Compound	Symmetry	Case	Theory	Result	experimental value
Na3DyCl6	P21/c	-	r2SCAN+rVV10	energy separation between the two highest valence bands 0.00 eV	-
lithium thallium scandium chloride (LiTl$_2$ScCl$_6$)	Fm$\bar{3}$m	-	r2SCAN+rVV10	energy above hull (E$_{hull}$) 0.0 meV atom⁻¹; crystal binding energy relative to isolated atoms 3.80 eV atom⁻¹; mass density 4.58 g/cm³; spin-orbit-corrected formation energy per atom -1.915 eV atom⁻¹	LiTl2ScCl6 (phase not stated): density = 4.43 g/cm³ (single crystal, undoped)
L10 MnPd	P4/mmm	-	r²SCAN	largest sphere-integrated spin magnetisation 4.12 μ_B	MnPd (CuAuI type, P4/mmm): ordered moment = 4.4 μB (for Mn, 298 K, neutron diffraction)
Li-Pd-Al compound LiPd$_3$Al	Cmcm	-	r²SCAN	perceptual lightness L* 80; CIE a* 4; b* 6; C* 7	-
non-crystalline SiO$_2$–TiO$_2$ (95 mol% SiO$_2$, 5 mol% TiO$_2$)	-	-	a learned potential	ρ 2.198 g/cm³; number density n 65.002 atoms/nm³; mean coordination number (CN) of cations 4.007	-
Ba$_5$As$_2$O$_2$	Ima2	-	HSE06 + SOC	a-axis Seebeck coefficient α$_a$ (undoped, T = 900 K) -603 uV/K; intrinsic Seebeck coefficient along the b axis at 900 K -663 uV/K; S$_c$ (undoped, 900 K) -556 uV/K	-
Hf-Pt-Zn compound HfPtZn	Cmcm	-	r²SCAN	average volume per atom 17 Å³/atom	-
SrCa2VCl8	P2/m	-	r2SCAN+U+rVV10 shifted to the HSE06 gap	refractive index at 589 nm for light polarized almost perpendicular to the bc plane 1.71; refractive index at 3° from [001] at a wavelength of 589 nm 1.71; n$_b$(589 nm) 1.73	-
potassium actinium rhodium oxide (K$_2$Ac$_2$RhO$_7$)	R$\bar{3}$c	-	r2SCAN shifted to the HSE06 gap	calculated onset energy in excess of the band gap E$_g$ 0.09 eV; optical absorption edge at 10 μm⁻¹ (direct transitions only) 1.43 eV; direct optical absorption coefficient α at λ = 589 nm 29 per μm; η$_{max}$ of an ideal 0.5 μm thick solar cell (direct transitions only) 30.5 %	-
ordered MgS$_{0.25}$Se$_{0.75}$	Pm$\bar{3}$m	+0.8% strain applied along the [110] axis	PET-OMAD-S (machine-learned potential)	average lattice thermal conductivity at room temperature 8.101 W/m·K; directionally averaged lattice thermal conductivity at room temperature without isotope scattering 8.244 W/m·K	-
barium manganese oxide (Ba$_3$Mn$_2$O$_8$)	R$\bar{3}$m	gap: own, wavelength: 589, thickness: 500	r2SCAN+U	calculated offset of the absorption edge above E$_g$ 0.04 eV; calculated Kane energy at the minimum direct band gap 0.08 eV; refractive index at 589 nm 2.39; 589 nm birefringence 0.005	-
IrP$_2$O$_5$	C2/c	-	r2SCAN+rVV10	mass density 5.48 g/cm³; energy relative to the most stable decomposition products 281 meV atom⁻¹; crystal binding energy relative to isolated atoms 5.23 eV atom⁻¹; electronic density of states at the Fermi level N(E$_F$) 0.26 per eV per atom	-
Fm$\bar{3}$m RbBr(110)/Cm AlGa$_3$N$_4$(010) [wurtzite (11-20)] heterojunction	-	-	r2SCAN+rVV10 with HSE06 band edges	valence-band edge of RbBr above that of AlGa$_3$N$_4$ -1.53 eV; conduction-band edge of RbBr above that of AlGa$_3$N$_4$ 0.0982 eV	-
Sc-Ag-Al compound Sc$_2$AgAl	Cmcm	-	r2SCAN+D3(BJ)-ATM	average volume per atom 20 Å³/atom	-
Lu$_2$CS	P6$_3$/mmc	keeping the Sc$_2$CS lattice	HSE06	N(E) within ~0.2 eV of E$_F$ 0.021 states/eV per atom	-
Tl$_3$SbS$_3$	R3m	sulfur-site fluorine, at the chemical potential limit most favorable to the defect	r2SCAN+rVV10 with HSE06 band edges	formation energy with the Fermi level at midgap 0.37 eV	-